| crystal | space group | functional | result |
|---|---|---|---|
| MnFe | Pm-3m, cubic | DFT (LDA) | volume of the conventional unit cell 20.60 Å³; number of atoms in the cell 2 |
| Sn3Ge3Si4 | Imm2, orthorhombic | SevenNet-0 (machine-learned potential) | unit cell volume 506.1 Å³; number of atoms in the cell 20 |
| Sr3Pd4As4 | Immm, orthorhombic | r2SCAN+rVV10 | cell volume 471.9 Å³; number of atoms in the cell 22 |
| Ag2Nb2N3F3 | C2, monoclinic | DFT-PBE | cell volume V 271.7 Å³; number of formula units Z 2 |
| cubic gallium monoarsenide | - | PW91 | cell volume 191.1 Å³; number of atoms in the cell 8 |
| Ca3AlO | Pm-3m | DFT (LDA) | volume of the conventional unit cell (Z = 1) 104.6 Å³ |
| AgMnSnSe4 | Imma, orthorhombic | PET-OMat-S (machine-learned potential) | cell volume V 683.5 Å³; number of formula units Z 4; volume per atom 24.41 Å³ |
| Sc4AlN5 | I4/mmm, tetragonal | PET-OMAD-S (machine-learned potential) | conventional cell volume 213.1 Å³; number of formula units Z 2 |
| PbSnTe2 | P21/m | r2SCAN+rVV10 | cell volume V (8 atoms) 265.6 Å³ |
| Sc5VC4F4 | P3m1 | r2SCAN+rVV10 | unit cell volume 166.9 Å³; number of atoms in the cell 14; volume per atom 11.92 Å³ |
| Be2CdHgSe4 | I-4, tetragonal | DFT-PBEsol | cell volume 348.1 Å³; number of formula units Z 2 |
| YPa3N4 | P4/nmm, tetragonal | DFT-PBEsol | unit-cell volume (16 atoms) 233.9 Å³; volume per atom 14.62 Å³ |
| K5RbAu2Br4 | C2, monoclinic | MACE-MPA-0 (machine-learned potential) | cell volume V 925.1 Å³; number of atoms in the cell 24; volume per atom 38.55 Å³ |
| Bi2TeO6 | Cmce | DFT-r2SCAN | unit cell volume (36 atoms) 482.7 Å³; volume per atom 13.41 Å³ |
| PtPbSeTe | Amm2, orthorhombic | rev-vdW-DF2 | cell volume 205.2 Å³; number of atoms in the cell 8 |
| PtPd4Ag3Au | Imm2, orthorhombic | PET-OMAD-S (machine-learned potential) | unit cell volume 278.1 Å³; number of formula units Z 2 |
| ScZnIn | P63mc, hexagonal | DFT-PBEsol | volume of the conventional unit cell 116.9 Å³; number of formula units Z 2; volume per atom 19.49 Å³ |
| NbVO5 | Cm | DFT-PBE | unit-cell volume (14 atoms) 189.8 Å³ |
| MgRh2In | P4/mmm | r2SCAN+SOC | unit-cell volume 62.36 Å³; number of atoms in the cell 4 |
| C14H12O8S4 | P-1, triclinic | r2SCAN+D3(BJ) | unit cell volume 419.3 Å³; number of formula units Z 1 |
| carlinite (dithallium sulfide) | - | r2SCAN0 | conventional cell volume (hexagonal axes) 2511 Å³; number of atoms in the cell 81 |
| Sc3Pd2Zn3Si | P-62m | PET-OMAD-S (machine-learned potential) | cell volume (Z = 1) 149.5 Å³ |
| BiSnSe3 | R3m, rhombohedral | r2SCAN+rVV10 | cell volume V (hexagonal axes) 410.7 Å³; number of formula units Z 3 |
| Al3As2Sb | Pmn21, orthorhombic | DFT-PBEsol | volume of the unit cell 297.6 Å³; number of atoms in the cell 12 |